Simulation summary

ZnPb₂S₃ [C2/m, No. 12] by HSE06 -> cell volume 289.3 Å³, number of formula units Z 2, volume per atom 24.11 Å³
NaY2C [P-3m1] by r²SCAN -> conventional cell volume 211.8 Å³, number of formula units Z 2